First-principles data

* NaBaScMoO₆ (space group F-43m): r²SCAN cell volume 520.0 Å³, number of formula units Z 4
* FeAuO (space group Cm): r²SCAN conventional cell volume 338.6 Å³, number of formula units Z 8
* ordered Mg₀.₇₅Hg₀.₂₅ (space group P6₃/mmc): r²SCAN cell volume V (8 atoms) 171.8 Å³
* SrZrO₂S (space group P4/mmm): LDA cell volume (Z = 1) 85.11 Å³
* Al₃P₂As (space group Imm2): GGA-PBE unit cell volume (Z = 2) 260.5 Å³
* C7H7ClO4 (space group P-1): rVV10 cell volume V 381.4 Å³, number of atoms in the cell 38
* LuB₂C₂ (space group P4/mbm): r²SCAN conventional cell volume (Z = 2) 96.80 Å³
* Fe₄Te₇S (space group R3): GGA-PBE unit cell volume (hexagonal axes) 708.1 Å³, number of formula units Z 3
* LiZnSnSbO6 (space group R3): r2SCAN+rVV10 unit-cell volume (hexagonal axes) 321.0 Å³, number of formula units Z 3
* InGaTe₂ (space group R3m): SevenNet-0+D3(BJ) (machine-learned potential) unit cell volume (hexagonal axes) 391.4 Å³, number of formula units Z 3
* TiNiGa (space group P63/mmc): r²SCAN volume of the unit cell 81.48 Å³, number of formula units Z 2
* Y₃Pt₄ (space group R-3): r²SCAN unit cell volume (hexagonal axes, 42 atoms) 861.0 Å³